IrCo₂TiSi₅ (No. 156), +1% equibiaxial strain in (0001)
functional: r2SCAN meta-GGA
strain normal to the (0001) plane: -0.962 %